When CaLi (Pm-3m, no. 221) is calculated with PET-MAD-S 1.6 (machine-learned potential), the bulk modulus is 16 GPa.